Simulation summary

We ran DFT (r2SCAN) on Cs2NiF6 (space group Fm-3m) and found that its unit cell volume (Z = 4) is 699.0 Å³ and its volume per atom is 19.42 Å³.
When TiGe2O6 (space group C2, No. 5) is calculated with DFT (r2SCAN), the unit cell volume is 270.5 Å³ and the number of atoms in the cell is 18.
We ran r2SCANh on HgGeTeO6 (space group P312) and found that its unit cell volume (Z = 1) is 110.3 Å³.
When HgGa4As4Se (space group R3m, No. 160) is calculated with HSE06+D3, the unit cell volume (hexagonal axes) is 692.1 Å³ and the number of atoms in the cell is 30.
When Hf2O3Se (space group P2_1/m, No. 11) is calculated with r2SCAN+rVV10, the unit cell volume (Z = 2) is 212.6 Å³ and the volume per atom is 17.72 Å³.
We ran r2SCAN+rVV10 on 3R β-In2Se3 and found that its unit cell volume (hexagonal axes) is 381.3 Å³ and its number of formula units Z is 3.
When BaLaSc2O6 (space group Fm-3m, No. 225) is calculated with DFT-LDA, the unit cell volume (40 atoms) is 527.4 Å³.
We ran DFT (r2SCAN) on Hf2C (space group P4_2/mnm, No. 136) and found that its unit cell volume (Z = 2) is 97.98 Å³ and its volume per atom is 16.33 Å³.
When LaV2Al20 (space group Fd-3m, No. 227) is calculated with HSEsol, the unit cell volume (Z = 8) is 3008 Å³.
When CeCo3B2 (space group P6/mmm) is calculated with PBE+D3, the unit cell volume is 64.44 Å³ and the number of formula units Z is 1.
When SrGa6 (space group P4/mmm) is calculated with DFT (r2SCAN), the unit cell volume is 145.8 Å³ and the number of formula units Z is 1.
We ran DFT (r2SCAN) on Rh36IrSn23 (space group R3, No. 146) and found that its unit cell volume (hexagonal axes) is 3193 Å³ and its number of atoms in the cell is 180.
We ran DFT-LDA on YScIn2N4 (space group P4mm, No. 99) and found that its unit cell volume (Z = 1) is 99.41 Å³.
We ran BLYP+U on KZrF5 (space group Immm, No. 71) and found that its unit cell volume is 303.1 Å³ and its number of formula units Z is 2.
We ran PET-OMAD-S (machine-learned potential) on Y2ZnAl3 (space group P6_3/mmc, No. 194) and found that its unit cell volume (Z = 2) is 233.4 Å³.
When Hf2SiAsTe2 (space group P-4m2, No. 115) is calculated with DFT (r2SCAN), the unit cell volume is 143.0 Å³ and the number of formula units Z is 1.
When NbSi (space group Cmcm, No. 63) is calculated with r2SCAN+rVV10, the unit cell volume is 122.1 Å³ and the number of atoms in the cell is 8.
We ran DFT (r2SCAN) on C15 YbIr2 and found that its unit cell volume (24 atoms) is 421.7 Å³ and its volume per atom is 17.57 Å³.
We ran DFT-LDA on Mg3ZnO4 (space group P4/mmm) and found that its unit cell volume is 74.51 Å³ and its number of formula units Z is 1.
We ran DFT (PBEsol) on Ga5SeS4 (space group Immm, No. 71) and found that its unit cell volume is 358.5 Å³ and its number of formula units Z is 2.
We ran DFT (r2SCAN) on BaSrDy4O8 (space group Pmc2_1, No. 26) and found that its unit cell volume is 422.2 Å³ and its number of formula units Z is 2.
When ScB4P5 (space group I-4, No. 82) is calculated with DFT (PBEsol), the unit cell volume (20 atoms) is 271.1 Å³.
We ran PET-OMAD-S (machine-learned potential) on MgYZn (space group P-62m, No. 189) and found that its unit cell volume (Z = 3) is 197.4 Å³.
We ran PET-OMat-S (machine-learned potential) on NiCu5 (space group C2/m, No. 12) and found that its unit cell volume is 138.9 Å³ and its number of formula units Z is 2.